When NbWC (No. 31) (at the lattice parameters of VWC) is calculated with PBEsol, the mean distance to the nearest neighbour is 2.054 Å and the mean distance from the Nb site to its 3 nearest neighbours is 2.079 Å.
We ran r²SCAN on CaC2-type BaO$_{2}$ (+1.5% shear deformation between [110] and [001]) and found that its mean distance to the nearest neighbour is 1.889 Å and its longest distance from Ba to its first shell of neighbours is 2.795 Å.
We ran PBEsol on AlBP2 (R3m) (on the lattice of GaBP2) and found that its mean distance to the nearest neighbour is 2.065 Å and its mean distance from the Al site to its 4 nearest neighbours is 2.276 Å.
We ran rev-vdW-DF2 on a nanosheet of Sn$_{3}$GeO$_{4}$ (No. 4) (1-layer-thick film) and found that its mean distance to the nearest neighbour is 2.058 Å, its height between the outermost atoms is 2.860 Å, its lattice constant a is 3.847 Å and its lattice constant b is 6.476 Å.
When a nanosheet of HfSnSeS$_{3}$ is calculated with PBE, the mean distance to the nearest neighbour is 2.593 Å, the height between the outermost atoms is 3.302 Å, the lattice constant a is 7.389 Å, the lattice constant b is 13.00 Å, the mean distance from Sn to its 6 nearest neighbours is 2.629 Å and the mean distance from Hf to its 6 nearest neighbours is 2.613 Å.
We ran PBEsol on Sc$_{2}$GaN$_{3}$ (No. 139) (at the lattice parameters of Sc$_{2}$AlN$_{3}$) and found that its mean distance to the nearest neighbour is 2.125 Å and its mean distance from the Ga site to its 6 nearest neighbours is 2.170 Å.
We ran PBEsol on the (010) surface plane of PdAuIn$_{4}$Sb$_{4}$ (No. 21) (11.8 Å thick film) and found that its mean distance to the nearest neighbour is 2.801 Å, its distance between the film's outermost nuclei is 9.154 Å and its shortest distance between two atoms is 2.740 Å.
When the (001) surface plane of Mg$_{2}$Ag (No. 139) (15.1 Å thick film) is calculated with PBEsol, the mean distance to the nearest neighbour is 2.819 Å, the distance between the film's outermost nuclei is 13.53 Å and the shortest distance between two atoms is 2.798 Å.
When AsAlNSb (No. 160) (at the lattice parameters of InAlNSb) is calculated with r²SCAN, the mean distance to the nearest neighbour is 2.177 Å and the mean distance from the As site to its 3 nearest neighbours is 2.278 Å.
When CsCl-type OsSi (+4.5% shear deformation between [110] and [001]) is calculated with PBEsol, the mean distance to the nearest neighbour is 2.491 Å, the shortest distance from Si to its first shell of neighbours is 2.491 Å and the longest distance from Si to its first shell of neighbours is 2.599 Å.
When HfGeO$_{4}$ (No. 31) ((001) in-plane biaxial strain of +1.6%, no out-of-plane cell relaxation) is calculated with PBEsol, the mean distance to the nearest neighbour is 1.847 Å, the shortest distance from Hf to its first shell of neighbours is 1.936 Å and the longest distance from Hf to its first shell of neighbours is 2.095 Å.
We ran PBEsol on the (010) surface of TiW (Cmmm) (6.8 Å film) and found that its mean distance to the nearest neighbour is 2.674 Å, its distance between the film's outermost nuclei is 4.549 Å and its shortest distance between two atoms is 2.634 Å.
We ran PBE+D3(BJ) on a nanosheet of PbZnSeTe (No. 160) (2 monolayers) and found that its mean distance to the nearest neighbour is 2.693 Å, its height between the outermost atoms is 12.99 Å and its mean spacing of the layers is 7.998 Å.
We ran PBEsol on IrCuAl2 (P-6m2) (on the lattice of AgCuAl2) and found that its mean distance to the nearest neighbour is 2.645 Å and its mean distance from the Ir site to its 12 nearest neighbours is 2.736 Å.
We ran PBEsol on α-CuGaO$_{2}$ ((0001) in-plane biaxial strain of +2.4%, no out-of-plane cell relaxation) and found that its mean distance to the nearest neighbour is 1.898 Å, its shortest distance from Ga to its first shell of neighbours is 2.023 Å and its longest distance from Ga to its first shell of neighbours is 2.023 Å.
We ran PBEsol on GaScN2 (R3m) (on the lattice of GaAlN2) and found that its mean distance to the nearest neighbour is 1.890 Å and its mean distance from the Sc site to its 4 nearest neighbours is 1.961 Å.